DFT results

| formula | space group | method | result |
|---|---|---|---|
| HfCrIn5 | P4/mmm | r2SCAN | shear modulus 26.7 GPa; Young's modulus 71.2 GPa; Poisson ratio 0.33; density 8.56 g/cm³; hydrostatic bulk modulus 69.6 GPa; universal anisotropy index 1.0 |
| Pd5Zn | Cmmm | r2SCAN | shear modulus 48.5 GPa; Young's modulus 133 GPa; Poisson ratio 0.37; density 11.3 g/cm³; hydrostatic bulk modulus 177 GPa |
| LiSbS2 | Pnma | r²SCAN+D4 | shear modulus 16 GPa; Young's modulus 43 GPa |
| Mg4CuIn | C2/c | r2SCAN | shear modulus 15 GPa; Young's modulus 40 GPa |
| CaY2 | I4/mmm | r2SCAN | shear modulus 15.0 GPa; Young's modulus 38.4 GPa; Poisson ratio 0.28; density 3.33 g/cm³; hydrostatic bulk modulus 29.4 GPa; universal anisotropy index 2.4 |
| La5PdTe4 | I4/m | r2SCAN | shear modulus 19 GPa; Young's modulus 51 GPa |
| Mn3N | Amm2 | r2SCAN | shear modulus 87.7 GPa; Young's modulus 204 GPa; Poisson ratio 0.16; density 6.18 g/cm³; hydrostatic bulk modulus 102 GPa; universal anisotropy index 0.25 |
| Mg2HgZnS4 | I-42m | r2SCAN | shear modulus 22.1 GPa; Young's modulus 59.5 GPa; Poisson ratio 0.34; density 4.07 g/cm³; hydrostatic bulk modulus 63.3 GPa; universal anisotropy index 1.1 |
| Li2SrSiO4 (lithium strontium orthosilicate) | P3121 | r²SCAN+rVV10 | shear modulus 63 GPa; Young's modulus 157 GPa |
| Pd8Si2As | C2/m | r2SCAN | shear modulus 41.0 GPa; Young's modulus 114 GPa; Poisson ratio 0.39; density 10.1 g/cm³; hydrostatic bulk modulus 167 GPa; universal anisotropy index 1.4 |
| SrCaCuSi | R3m | r²SCAN+rVV10 | shear modulus 15 GPa; Young's modulus 38 GPa |
| PtGe2 (platinum digermanide) | Cmce | r2SCAN | shear modulus 27.3 GPa; Young's modulus 76.7 GPa; Poisson ratio 0.41; density 10.8 g/cm³; hydrostatic bulk modulus 135 GPa; universal anisotropy index 8.0 |